Computed values

When HfMn3Rh4 (Im-3m) is calculated with r2SCAN, the states at Fermi level with spin-orbit coupling is 0.49 per eV per atom and the cohesive energy with spin-orbit coupling is 5.25 eV/atom.
When PSb6Ti10 (P-31m) is calculated with r2SCAN, the interband ε2 (0.5 eV) is 66, the interband ε2 (0.75 eV) is 47, the interband ε2 (1 eV) is 46, the interband ε2 (1.25 eV) is 32, the interband ε2 (1.5 eV) is 22 and the interband ε2 (2 eV) is 15.
We ran r2SCAN on Sc2YZn3 (P4/mmm) and found that its field gradient Vzz (Y) is -3.05 ×10²¹ V/m², its field gradient's asymmetry (Y) is 0.00, its field gradient Vzz (Sc) is 0.38 ×10²¹ V/m², its field gradient's asymmetry (Sc) is 0.00, its quadrupole coupling size (Sc) is 2.00 MHz and its highest NQR line (Sc) is 0.428 MHz.
When Fe5O12Y3 (Ia-3d) is calculated with HSE06, the calculated least direct gap is 3.33 eV. Experimentally, it has a band gap of 2.8 eV.
When C2HfNb (R-3m) is calculated with r2SCAN+DMFT at 600 K with a fixed double counting, paramagnetic, the paramagnet's gap by DMFT is 0.0 eV, the mass enhancement by DMFT is 1.04, the electronic heat capacity coefficient γ by DMFT, per formula unit is 3.0 mJ/(mol K²), the largest instantaneous local moment along one axis by DMFT is 1.64 μB and the paramagnet's largest lasting local moment along one axis by DMFT is 0.06 μB.
We ran r2SCAN on MnTi4Se8 (F-43m) and found that its magnetisation is 0.28 T and its spin polarisation at Fermi level is 97 %.
We ran r2SCAN + spin-orbit coupling on Cu4FeZn5 (P4/mmm) and found that its spin magnetisation is 0.25 T.
When MoWPt4 (Pmmn) (2 + 2 superlattice) is calculated with PET-MAD-S 1.6 (machine-learned potential), the formation energy is -0.4 eV/atom.
We ran r2SCAN on Al2Ru (Fm-3m) (lattice parameters set to PtAl2 values) and found that its bulk modulus is 115 GPa.
We ran r2SCAN+rVV10 on SnSe (Fmm2) (at 4 GPa) and found that its density of states within about 0.2 eV of the Fermi level is 0.187 states/eV per atom and its mean Fermi velocity is 5.928 10⁵ m/s.
When Ta8NbW2 (C2/m) is calculated with r2SCAN, the states at Fermi level with spin-orbit coupling is 1.02 per eV per atom and the cohesive energy with spin-orbit coupling is 7.46 eV/atom.
We ran r2SCAN on FeNbPtRu (Pmmm) and found that its magnetic moment is 0.7 μB/atom.
When Y3CS2 (C2/m) is calculated with r2SCAN, the field gradient Vzz (C) is 0.07 ×10²¹ V/m² and the field gradient's asymmetry (C) is 0.02.
When Sr5Pd2Sn (I4/mcm) is calculated with r2SCAN, the electrons per atom (filled shells, Pd 4d) is 9.7, the band centre from the Fermi level (filled shells, Pd 4d) is -2.83 eV, the electrons per atom (filled shells, Sn 5s) is 1.8, the band centre from the Fermi level (filled shells, Sn 5s) is -7.04 eV, the electrons per atom (filled shells, Sn 5p) is 4.3 and the band centre from the Fermi level (filled shells, Sn 5p) is -1.52 eV.
When KAlSe2 (I4/mcm) (-1.2% biaxial strain in the (001) plane) is calculated with PBEsol (remark: doubtful), the hole mass (harmonic mean over directions) is 0.757 m_e.
We ran LDA on ZnIn3AsSe4 (P1) (remark: doubtful: it includes the strain energy of another functional's geometry) and found that its formation energy is -0.4 eV/atom.